Q: What does r2SCAN with HSE06 band edges give for interstitial O in Sr2O(CN2) (R-3m) (remark: further charges may be stable)?
A: The zero phonon line (hole capture at charge -1) is 2.46 eV.

Task: estimate the r2SCAN with HSE06 band edges result for Li on Sr's site in Ba2SrSeO6 (Fm-3m).
Answer: zero phonon line (electron capture at charge 0) 3.67 eV, relaxation energy (electron capture at charge 0) 1.04 eV, mean phonon energy (electron capture at charge 0) 56 meV, lower bound on the Huang Rhys factor (electron capture at charge 0) 18.7, classical barrier to nonradiative capture (electron capture at charge 0) 1.66 eV and emission peak if radiative (electron capture at charge 0) 2.63 eV